Calculated properties

- B6P in R-3m, rhombohedral: r2SCANh characteristic Debye temperature Θ 1412 K; vs measured: Debye temperature 1160 K (boron carbide type, from elastic constants, sound velocities)